Calculated properties

formula, symmetry, case, functional, result
thallium strontium bromide Tl4SrBr6, R-3c, -, r²SCAN+rVV10, calculated Eg (direct) 3.58 eV; calculated Eg^SOC 3.06 eV
Y2LaSi6N11, P4bm, -, an optimally tuned hybrid (PBE-based), tuned short-range Hartree–Fock exchange fraction 26.1 %; spread of the Wannier function used for tuning 1.38 Å²
WH2Br6, C2/c, -, r²SCAN+U+rVV10, formation energy from the elements -0.4 eV atom⁻¹
yttrium rhodium copper silicide Y2Rh2CuSi3, Amm2, -, r²SCAN, reflectance at 450 nm 37 %; reflectance at 550 nm 47 %; reflectance at 633 nm 54 %; reflectance at 650 nm 54 %
calcium chromium zirconium oxide Ca2CrZrO6, P21/c, -, r²SCAN+U, hole effective mass along the b axis 3.5 m0; m* of holes at 2° from the a-axis 4.1 m0; hole effective mass at 2° from the c* axis 25 m0
barium platinum gold germanide Ba2PtAu3Ge4, P-4m2, -, r²SCAN, density of states at the Fermi level with spin-orbit coupling 0.50 per eV per atom
yttrium zinc sulfide Y2ZnS4, Pnma, "Zr dopant on an Y site (Zr(Y)), 4a site (0, 0, 0), most favorable growth conditions for the defect", r²SCAN with HSE06 band edges, "defect formation energy ΔHD,q (q = +1, EF = EV) -1.77 eV; defect formation energy ΔHD,q (q = 0, EF = EV) 0.67 eV; defect formation energy ΔHD,q (q = -1, EF = EV) 3.86 eV; defect formation energy ΔHD,q (q = -2, EF = EV) 7.58 eV"
magnesium cadmium zinc selenide MgCd2ZnSe4, I-4, -, r²SCAN + SOC, relaxation-time-normalized electrical conductivity of the undoped crystal parallel to the a axis at 900 K 0.00018 ×10¹⁸ per Ω m s; intrinsic σ/τ along c at 900 K 0.00017 ×10¹⁸ per Ω m s
Sr3In3Sn2 intermetallic, Cmcm, -, r²SCAN, imaginary part of the dielectric constant due to interband transitions at 3 eV 15; imaginary part of the dielectric constant due to interband transitions at 5 eV 4.3
Rb4Li2BiSb, Amm2, -3% uniaxial strain along [001], mTASK, calculated Eg^dir 3.004 eV
ZnCu2SiSe3S, Cm, -, r²SCAN + SOC, VB spin splitting 1 meV; linear-in-k valence-band spin-splitting parameter 0.08 eV Å; spin-splitting energy ΔE (CB) 2 meV; linear spin-splitting coefficient of the conduction band 0.19 eV Å
SrRh2IrGa4 intermetallic, R-3m, -, r²SCAN, average atomic basin volume of strontium from Bader analysis 20.3 Å3; average atomic basin volume of rhodium from Bader analysis 20.7 Å3; average atomic basin volume of iridium from Bader analysis 18.2 Å3; average atomic basin volume of gallium from Bader analysis 15.7 Å3
scandium titanium nitride Sc2TiN3, Cmmm, -, HSE, calculated E_gap 0.0 eV
MgSnP2, I-42d, "(001) surface, ending in half a plane of P over MgSn, from the bulk band edges", HSE, valence band maximum below the vacuum level 5.9 eV
aluminum titanium oxide AlTi2O5, Cmcm, -, r²SCAN+U, TCW 389 K
lanthanum rhodium palladium phosphide LaRhPdP2, P4/nmm, -, r²SCAN, density of states at the Fermi level 0.36 per eV per atom
C22H12Br4FeO2S16, P1, -, r²SCAN+rVV10, Fe 3d contribution to N(EF) in states per eV per Fe atom 2.96; H 1s contribution to N(EF) in states per eV per H atom 0.001; C 2p contribution to N(EF) in states per eV per C atom 0.048; O 2p contribution to N(EF) in states per eV per O atom 0.008; S 3p contribution to N(EF) in states per eV per S atom 0.12; Br 4p contribution to N(EF) in states per eV per Br atom 0.13
Y4SbPTe2, P2/m, -, r²SCAN+rVV10, Drude plasma energy ħΩ_p 3.48 eV; r.m.s. Fermi speed 5.63 ×10⁵ m/s; ρ·λ 24.2 ×10⁻¹⁶ Ω m²; lowest plasma frequency ωp 3.03 eV; maximum plasma frequency 3.79 eV; figure of merit ρλ along the optimal transport axis 20.5 ×10⁻¹⁶ Ω m²
C2H9N4O4P, Cc, -, r²SCAN+rVV10, calculated E_gap 5.4 eV
Ge2Sb2Se5, P-3m1, "two-dimensional crystal, 1 layer thick", rev-vdW-DF2, surface electron affinity χ 4.9 eV
Cs3IO5, Cmcm, O self-interstitial (O(i)), HSE, (-/2-) charge transition level above the VBM 2.18 eV; (-/2-) charge transition level below the CBM 1.80 eV
Sr2SBr2, R-3m, -, DFT-LDA, atomic volume 30 Å³ per atom
Fe3Ir, Fm-3m, -, r²SCAN, formation energy from the elements -0.2 eV atom⁻¹
lithium chromium hafnium sulfide Li2CrHfS4, P2/m, -, r²SCAN, Cr-projected spin moment magnitude from a calculation with spin-orbit coupling 3.32 μB